Computed values

Task: estimate the r2SCAN+rVV10 result for MgGeAs2(100)/AlP(110).
Answer: work of separation (WoS) 1.03 J/m2, smallest cross-interface atomic separation 2.33 angstrom and interface dipole potential -1.14 eV

Task: estimate the r2SCAN+rVV10 result for P63/mmc InSe(0001) on I41/amd GdVO4(100).
Answer: work of separation (WoS) 0.289 J/m2, smallest cross-interface atomic separation 3.05 angstrom and interface dipole potential -0.111 eV

Q: What does r2SCAN+rVV10 give for MgBr2(0001)/Bi2GeTe4(0001)?
A: The work of separation (WoS) is 0.184 J/m2, the smallest cross-interface atomic separation is 3.77 angstrom and the interface dipole potential is -0.0703 eV.

Task: estimate the r2SCAN+rVV10 result for R-3m RbTmO2(10-11) on I-42d CuGaSe2(110).
Answer: work of separation (WoS) 1.10 J/m2, smallest cross-interface atomic separation 1.84 angstrom and interface dipole potential -3.44 eV

Q: What does r2SCAN+rVV10 give for PdCoO2(01-12)/V(110)?
A: The work of separation (WoS) is 4.31 J/m2, the smallest cross-interface atomic separation is 1.83 angstrom and the interfacial contact potential is 0.194 eV.

Q: What does r2SCAN+rVV10 give for CoSn2(101)/monoclinic BiVO4(010) (remark: this method failed a lab check: work of separation)?
A: The work of separation (WoS) is 0.567 J/m2.

Q: What does r2SCAN+rVV10 give for P6/mmm BaAg5(11-21) on Pmn21 WTe2(001)?
A: The work of separation (WoS) is 0.818 J/m2, the smallest cross-interface atomic separation is 2.88 angstrom and the interfacial contact potential is -1.36 eV.

Task: estimate the r2SCAN+rVV10 result for Sn(100)/TaN(10-11) [P-6m2], lattice match 4.
Answer: work of separation (WoS) 3.00 J/m2, smallest cross-interface atomic separation 2.83 angstrom and interfacial contact potential -0.0718 eV